Computed values

Compound, Theory, Remark, Optical dielectric constant of the film along the surface normal
"ScAl₃N₄(010) (Cm)/Ti(101̄1) (P6₃/mmc) stack, which rearranged", r2SCAN+rVV10, this method missed its lab check, 4.80